Computed values

r2SCAN gives triclinic Mg5Zn11O(OH)15F15 (space group P1) a total spin moment of 0.00 μB per formula unit.